Simulation summary

r²SCAN run on hexagonal Zr5CuBi3 in P63/mcm finished: ω_p = 2.8 eV, rms Fermi velocity √⟨v_F²⟩ = 0.38 ×10⁶ m/s, Fermi-level density of states g(E_F) summed over spin = 0.46 per eV per atom, electron-phonon coupling strength = 0.32, λ_tr = 0.37, phonon energy at which the cumulative transport electron-phonon coupling reaches half its total = 13 meV
r²SCAN run on orthorhombic YCd3 in Cmcm finished: Drude plasma frequency in the a direction = 4.0 eV, b-axis plasma energy = 4.6 eV, c-axis plasma frequency = 5.4 eV
r²SCAN run on YAlGe in Cmcm finished: Drude plasma frequency in the a direction = 4.8 eV, b-axis plasma energy = 3.4 eV, c-axis plasma frequency = 4.2 eV
PBEsol with spin–orbit coupling run on tetragonal In4Sb3Se in I-42m finished: ω_p = 2.9 eV, rms Fermi velocity √⟨v_F²⟩ = 0.66 ×10⁶ m/s, ħω_ln = 6.1 meV, λ-weighted rms phonon frequency √⟨ω²⟩ = 9.9 meV, Eliashberg function moment 2∫ω α²F(ω) dω = 37 meV², phonon energy at 50% of the integrated e-ph coupling strength λ = 4.8 meV